Computed values

When Ca2Fe2(CO3)5 (P1, triclinic) is calculated with r²SCAN, the cell volume (24 atoms) is 268.3 Å³ and the volume per atom is 11.18 Å³.

When CsRbZn2Bi2 (P-3m1) is calculated with GGA-PBEsol, the cell volume is 220.0 Å³ and the number of formula units Z is 1.

When Pd3Ag2Bi (Cmmm, orthorhombic) is calculated with PET-OMat-S (machine-learned potential), the cell volume (12 atoms) is 214.0 Å³.

We ran r²SCAN on Ba3SiS4O (R3m, rhombohedral) and found that its cell volume (hexagonal axes) is 757.9 Å³ and its number of formula units Z is 3.

When TiVS2 (P-31m, trigonal) is calculated with MACE-MPA-0 (machine-learned potential), the cell volume is 167.6 Å³, the number of atoms in the cell is 12 and the volume per atom is 13.96 Å³.

We ran EAM (force field) on CoPt3Al12 (P4/mmm) and found that its cell volume is 244.6 Å³ and its number of atoms in the cell is 16.

When Sr2TiMoO6 (I4/m, tetragonal) is calculated with GGA-PBEsol, the cell volume (Z = 2) is 241.0 Å³.

We ran GGA-PBEsol on NbTaW2Mo4 (P4/mmm, tetragonal) and found that its cell volume is 127.0 Å³ and its number of formula units Z is 1.